Calculated properties

| compound | symmetry | functional | isochoric heat capacity (50 K) [J/(mol K)] | isochoric heat capacity (100 K) [J/(mol K)] | isochoric heat capacity (200 K) [J/(mol K)] | isochoric heat capacity (298 K) [J/(mol K)] | isochoric heat capacity (600 K) [J/(mol K)] | isochoric heat capacity (1000 K) [J/(mol K)] |
|---|---|---|---|---|---|---|---|---|
| Ba1 N2 Si1 | Cmce | DFT (r2SCAN) | 16.0 | 32.4 | 54.8 | 69.6 | 88.8 | 95.6 |